First-principles data

Task: estimate the DFT-PBE result for W3TeO12 [Amm2, #38].
Answer: unit cell volume 458.9 Å³ and number of formula units Z 2

Task: estimate the DFT-PBE result for cubic CsSnBr3 [Pm-3m, #221].
Answer: unit cell volume (5 atoms) 206.5 Å³

Q: What does MS1 give for BaPtWO6 [P312]?
A: The unit cell volume is 140.0 Å³ and the number of formula units Z is 1.

Q: What does DFT (LDA) give for HfZrI4Cl4 [P2, #3]?
A: The unit cell volume is 297.0 Å³ and the number of formula units Z is 1.

Q: What does DFT-PBEsol give for YGa2AlN4 [Pmm2]?
A: The unit cell volume is 99.87 Å³ and the number of atoms in the cell is 8.

Q: What does r²SCAN+rVV10 give for wurtzite BN?
A: The unit cell volume (Z = 2) is 23.60 Å³ and the volume per atom is 5.900 Å³.

Q: What does DFT (r2SCAN) give for ε-Ti2N?
A: The unit cell volume is 73.62 Å³ and the number of formula units Z is 2.

Q: What does r²SCAN+U+rVV10 give for Cu3Cr2F17 [C2/m, #12]?
A: The unit cell volume (Z = 2) is 505.6 Å³.